| Compound | Symmetry | Theory | Unit-cell volume (116 atoms) [Å³] |
|---|---|---|---|
| C20H32O6 | #5 | r2SCAN+rVV10 | 968.6 |